## B₆P₅N [P31m]
GFN1-xTB (tight binding) results
volume of the unit cell: 129.3 Å³
number of formula units Z: 1
volume per atom: 10.78 Å³

## Ca4Fe2O7 [Cmce]
r2SCAN meta-GGA results
volume of the unit cell: 652.1 Å³
number of formula units Z: 4

## Ti₂Zr₃Mg [P4/mmm]
r2SCAN+SOC results
volume of the unit cell (6 atoms): 127.6 Å³

## V7W [I4/mmm]
OFR2 results
volume of the unit cell (16 atoms): 214.9 Å³

## NiFeBaSb₂ [I4̄m2]
r2SCAN meta-GGA results
volume of the unit cell (10 atoms): 243.2 Å³

## ZnBeF4 [I-4]
r2SCAN+rVV10 results
volume of the unit cell (Z = 2): 169.9 Å³

## rutile NiF2 [P42/mnm]
r2SCAN+U results
volume of the unit cell: 66.84 Å³
number of formula units Z: 2
volume per atom: 11.14 Å³

## sodium lutetium sulfide [R3̄m]
optB88-vdW results
volume of the unit cell (hexagonal axes): 259.1 Å³
number of formula units Z: 3

## Ir₇Co₃ [C2/m]
r2SCAN meta-GGA results
volume of the unit cell (Z = 2): 267.2 Å³

## Au₂Nb [P6/mmm]
MACE-MPA-0 (machine-learned potential) results
volume of the unit cell (3 atoms): 52.50 Å³

## AgPtIn₂ [P4/mmm]
SevenNet-l3i5 (machine-learned potential) results
remark: doubtful: it relaxed to a cell whose proportions differ from the given one's by over 8%
volume of the unit cell: 76.72 Å³
number of atoms in the cell: 4

## AlPd₂Mn₂ [I4/mmm]
r2SCAN meta-GGA results
volume of the unit cell: 145.0 Å³
number of atoms in the cell: 10

## Na₂MnCO₇P [P2₁/m]
r2SCAN+U results
volume of the unit cell (Z = 2): 300.5 Å³

## Zn₄Be₃S₅Se₂ [R3m]
r2SCAN meta-GGA results
volume of the unit cell (hexagonal axes): 763.5 Å³
number of formula units Z: 3

## In₂Sr₃Ge [Cmcm]
r2SCAN+rVV10 results
volume of the unit cell (24 atoms): 795.4 Å³

## Sn₅Mn₆YGe [P6̄m2]
r2SCAN meta-GGA results
volume of the unit cell (13 atoms): 242.8 Å³

## SrTaIr [P4/nmm]
DFT-LDA results
volume of the unit cell (6 atoms): 145.2 Å³

## AlHf₂ [I4/mcm]
PET-OMat-S (machine-learned potential) results
volume of the unit cell: 244.5 Å³
number of formula units Z: 4

## Mg₆S₅Se [C2/m]
r2SCAN meta-GGA results
volume of the unit cell (Z = 2): 431.5 Å³

## InPtSr [P6̄2m]
r2SCAN meta-GGA results
volume of the unit cell (Z = 3): 219.8 Å³

## HgCd₃Se₄ [Pmc2₁]
r2SCAN meta-GGA results
volume of the unit cell (16 atoms): 464.7 Å³
volume per atom: 29.04 Å³

## CaMoO4 [I41/amd]
PET-OMAD-S (machine-learned potential) results
volume of the unit cell (24 atoms): 353.9 Å³

## Bi2Se3 [C2/m]
r2SCAN+rVV10 results
volume of the unit cell (Z = 4): 608.4 Å³

## ZnCdTi2O6 [R3]
DFT (PBE) results
volume of the unit cell (hexagonal axes): 343.8 Å³
number of atoms in the cell: 30

## Li3Pt2Bi2 [P-4m2]
r2SCAN+rVV10 results
volume of the unit cell: 130.1 Å³
number of formula units Z: 1

## RhLuO₃ perovskite
r2SCAN meta-GGA results
volume of the unit cell (20 atoms): 221.2 Å³
volume per atom: 11.06 Å³

## Al₄Pt [Ccce]
r2SCAN meta-GGA results
volume of the unit cell: 349.9 Å³
number of atoms in the cell: 20

## SnNi₃Ge [Pmma]
r2SCAN meta-GGA results
volume of the unit cell: 137.4 Å³
number of formula units Z: 2

## RbMgCl3 [Pm-3m]
r2SCAN+rVV10 results
volume of the unit cell (Z = 1): 122.9 Å³

## MoLiCs₂F₆ [Fm3̄m]
r2SCAN meta-GGA results
volume of the unit cell (40 atoms): 645.4 Å³

## Zr₅ScN₄ [C2/m]
r2SCAN meta-GGA results
volume of the unit cell (20 atoms): 289.8 Å³
volume per atom: 14.49 Å³

## HoCo3BC3 [P63/m]
DFT (PBE) results
volume of the unit cell (16 atoms): 164.8 Å³